| compound | space group | case | method | result |
|---|---|---|---|---|
| Li$_5$ScO$_4$ | P2/m, monoclinic | - | r²SCAN | energy above the hull (EAH) 27 meV/atom; energy of cohesion 4.79 eV atom⁻¹; crystallographic density D$_x$ 2.73 g/cm3 |
| Zr$_3$TaN$_2$ | Cmcm, orthorhombic | (010) slab, 11.0 Å thick | r²SCAN+D3(BJ)-ATM | surface energy γ 2.53 J m-2 |